DFT (r2SCAN) predicts that a random alloy of Zr0.5Hf0.5 (P63/mmc) has a formation enthalpy of 0.01 eV atom⁻¹.